Calculated properties

Within r2SCAN+U, a substitutionally disordered alloy of Sr2Mo0.25Ru0.75O4 in I4/mmm, no. 139 (remark: One of its two starts of the spins gave no result, and may have been far lower, so its energies are only upper limits) is found to have a site-averaged size of the atomic-sphere spin moment on ruthenium of 0.92 μB, a site-averaged size of the atomic-sphere spin moment on molybdenum of 0.54 μB and a site-averaged size of the atomic-sphere spin moment on oxygen of 0.08 μB.

A substitutionally disordered alloy of Sr2Mo0.75Ru0.25O4 in I4/mmm, no. 139 was studied in r2SCAN+U (remark: One of its two starts of the spins gave no result, and may have been far lower, so its energies are only upper limits), where its site-averaged size of the atomic-sphere spin moment on molybdenum equals 0.89 μB and its site-averaged size of the atomic-sphere spin moment on ruthenium equals 0.63 μB.

Within r²SCAN, a substitutionally disordered alloy of FeNiMnAl in I4/mmm, no. 139 is found to have a site-averaged size of the atomic-sphere spin moment on iron of 2.51 μB, a site-averaged size of the atomic-sphere spin moment on nickel of 0.66 μB, a site-averaged size of the atomic-sphere spin moment on manganese of 3.40 μB and a site-averaged size of the atomic-sphere spin moment on aluminum of 0.09 μB.

A substitutionally disordered alloy of Ca0.625Y0.375VO3 in Pnma, no. 62 was studied in r2SCAN+U, where its site-averaged size of the atomic-sphere spin moment on vanadium equals 1.07 μB.